Calculated properties

Compound	Symmetry	Case	Method	Remark	Result
URa2O4	Pbam	-	r²SCAN+U	-	volume 19.8 Å³ per atom
Pt6BaB2	P6/mmm	-	r²SCAN	-	wavelength (dip in reflectance) 620 nm; reflectance (dip in reflectance) 44 %
silicon carbide (111)B (F-43m)/cubic boron phosphide (111)A heterojunction, lattice match 3	-	-	HSE	not checked against measurements	valence offset (film less substrate) -2.04 eV; conduction offset (film less substrate) -1.77 eV
Sc2SrBa2O6	I4/mmm	conduction-band electrons	r²SCAN + SOC	-	Seebeck coefficient at 300 K (doping 1e+18 per cm³) -565 μV/K; Seebeck coefficient at 300 K (doping 1e+19 per cm³) -367 μV/K; Seebeck coefficient at 300 K (doping 1e+20 per cm³) -170 μV/K; Seebeck coefficient at 300 K (doping 1e+21 per cm³) -27 μV/K
ordered CsK0.5Na0.5Te	Ibam	-	r²SCAN+rVV10	-	formation energy -1.24 eV per atom
Sb2Te3	P-3m1	sheet, 1 layer	SCAN+rVV10	-	cleavage energy 0.28 J/m²
GaRh2Y5	I4/mcm	-	r²SCAN	-	resistivity times mean free path along worst axis 27.8 ×10⁻¹⁶ Ω m²; spin polarisation of current -6 %
Ca2Mo2C3	C2/m	-	GGA-PBEsol	-	density 4.82 g/cm³; energy above competing phases 159 meV/atom; states at Fermi level 0.50 per eV per atom
ZnGeS3O12	R3c	-	r²SCAN	-	quadrupole coupling size (Ge) 4.46 MHz; highest NQR line (Ge) 0.743 MHz; field gradient Vzz (S) -4.32 ×10²¹ V/m²; field gradient's asymmetry (S) 0.32; quadrupole coupling size (S) 7.25 MHz; highest NQR line (S) 3.69 MHz
Sn3Rh6LaSi	P-6m2	-	r²SCAN	-	elastic constant (C11) 247 GPa; elastic constant (C12) 129 GPa; elastic constant (C13) 130 GPa; elastic constant (C33) 236 GPa; elastic constant (C44) 94.7 GPa
Lu2PbS4	Pnma	-	r²SCAN+rVV10	-	theoretical band gap 2.42 eV
Ca2Ir3Ga	R-3m	-	r²SCAN	-	reflectance (450 nm) 62 %; reflectance (550 nm) 66 %; reflectance (633 nm) 63 %; reflectance (650 nm) 62 %
Zr3N2	P-3m1	-	r²SCAN	-	electrons per atom (filled shells, Zr 4d) 2.6; band centre from the Fermi level (filled shells, Zr 4d) -2.72 eV; electrons per atom (filled shells, N 2p) 4.1; band centre from the Fermi level (filled shells, N 2p) -5.03 eV
Ba6In2ON	Fm-3m	-	HSE	-	density of states within about 0.4 eV of the Fermi level 0.768 states/eV per atom; shear modulus (Hill average) 11.36 GPa; Young's modulus (Hill average) 30.53 GPa; highest zone-centre vibration of the computed cell 272.8 cm⁻¹; Poisson's ratio (Hill average) 0.344; longitudinal speed of sound in a polycrystal 3.011 km/s
Sr3As4	Fdd2	Sr vacancy diffusion, path: the easiest that leads in all three directions	r²SCAN+rVV10 on a learned potential's paths	-	migration barrier in all three directions 1.24 eV
AlRh3Pt	Imm2	-	HSE	-	density of states within about 0.2 eV of the Fermi level 0.461 states/eV per atom